Ag₂AlSc₂ (Cmmm, orthorhombic) was studied in PET-OMat-S (machine-learned potential), where its conventional cell volume (10 atoms) equals 195.6 Å³. Mg₃O₄Zn (Pm3̄m, cubic) was studied in revTPSS, where its conventional cell volume equals 76.33 Å³ and its number of formula units Z equals 1. Ca₂NbO₄ (I4/mmm, tetragonal) was studied in SCAN+rVV10, where its conventional cell volume (14 atoms) equals 187.3 Å³ and its volume per atom equals 13.38 Å³. HfO₈TiZr₂ (P4̄2m, tetragonal) was studied in DFT-PBE, where its conventional cell volume equals 132.4 Å³, its number of atoms in the cell equals 12 and its volume per atom equals 11.03 Å³. Within GFN1-xTB (tight binding), CGeSi₂ (P4̄m2, tetragonal) is found to have a conventional cell volume of 65.24 Å³ and a number of formula units Z of 1. MnNiO₂ (Cmmm, orthorhombic) was studied in DFT (r2SCAN) (remark: doubtful), where its conventional cell volume equals 159.2 Å³, its number of formula units Z equals 4 and its volume per atom equals 9.947 Å³. Within PET-OMat-S (machine-learned potential), InSe₃Y₄ (I4/mmm, tetragonal) is found to have a conventional cell volume of 411.5 Å³ and a number of atoms in the cell of 16. AgAuCu3In (P3m1) was studied in hybrid DFT (HSE06), where its conventional cell volume (6 atoms) equals 92.08 Å³.